DFT results

Ca2LaMg3 in P4/mmm was studied in r²SCAN, where its G-modulus equals 16.3 GPa, its Young's modulus equals 41.1 GPa, its Poisson's ratio σ equals 0.26, its D_calc equals 2.56 g/cm^3, its inverse volume compressibility equals 28.6 GPa and its universal anisotropy index A^U equals 2.5.